First-principles data

r2SCAN meta-GGA gives Ag6 As2 Sr1 [#123] a bulk modulus of 73 GPa.